Simulation summary

AgTl2KF8 [No. 47] | r²SCAN | electron effective mass m* 0.51 mₑ